Computed values

| Formula | Symmetry | Case | Functional | a-axis κph within one 100 nm crystallite [W/mK] | b-axis lattice thermal conductivity of a single 100 nm grain [W/mK] | c-axis lattice thermal conductivity of a single 100 nm grain [W/mK] |
|---|---|---|---|---|---|---|
| ZrSn2O6 | P-31m | 600 K | DFT-r2SCAN | 5.7 | 5.7 | 5.2 |
| CmHBr2 | P63/mmc | 300 K | r²SCAN+rVV10 | 7.3 | 7.3 | 0.58 |
| TbMoO4Cl | C2/m | at 300 K | DFT-r2SCAN | 1.6 | 1.5 | 1.9 |
| CdCl2 | R-3m | 300 K | r²SCAN+rVV10 | 2.8 | 2.8 | 0.58 |
| CuIn2PSe2 | I-4m2 | 300 K | r²SCAN+rVV10 | 4.2 | 4.2 | 2.3 |
| GdMnGe2O7 | Cmme | 600 K | r²SCAN+U | 2.6 | 2.5 | 3.4 |
| Sc3IrO6 | R-3 | at 300 K | DFT-r2SCAN | 6.9 | 6.9 | 6.2 |
| delafossite YbAgO2 | - | 600 K | DFT-r2SCAN | 4.0 | 4.0 | 4.4 |
| CrSb3(PO4)6 | R3 | 300 K | r²SCAN+U | 1.6 | 1.6 | 1.7 |
| FeNbO4 | C2/m | 300 K | r²SCAN+U | 4.5 | 7.7 | 4.2 |
| CrN2 | P-6m2 | 300 K | DFT-r2SCAN | 71 | 71 | 84 |
| InCrTeO6 | P-31c | 300 K | r²SCAN+U | 9.3 | 9.3 | 8.1 |
| BiTeI | P3m1 | 600 K | r²SCAN+rVV10 | 1.2 | 1.2 | 0.26 |
| ZnGaON | Pmc21 | 600 K | DFT-r2SCAN | 11 | 7.2 | 9.5 |
| alpha-VO(SO4) | P4/n | at 300 K | r²SCAN+U+rVV10 | 12 | 12 | 4.0 |
| ErScS3 | Pnma | 600 K | DFT-r2SCAN | 1.0 | 1.1 | 0.90 |